Calculations on CsNa5As2 (space group P3m1) with GGA-PBEsol yield a unit cell volume of 240.8 Å³, a number of atoms in the cell of 8 and a volume per atom of 30.09 Å³.

With SevenNet-l3i5 (machine-learned potential), we obtain for Co5Rh2Ni (space group Cm) a unit cell volume of 189.6 Å³ and a number of formula units Z of 2.